When Sr2MgAl (P4/mmm, tetragonal) is calculated with r²SCAN, the resistivity times mean free path along worst axis is 26.0 ×10⁻¹⁶ Ω m².